Computed values

WS2 monolayer on an AuIn2 (111) electrode | r²SCAN+rVV10 | unrelaxed W_sep: 0.409 J/m² | out-of-plane spacing between the 2D layer and the electrode: 2.86 Å | contact work function: 4.21 eV | vacuum level shift on adding the 2D layer: 0.193 eV
GeS monolayer on a Cu (111) electrode | r²SCAN+rVV10 | unrelaxed W_sep: 1.081 J/m² | out-of-plane spacing between the 2D layer and the electrode: 2.298 Å | contact work function: 4.972 eV | vacuum level shift on adding the 2D layer: -0.590 eV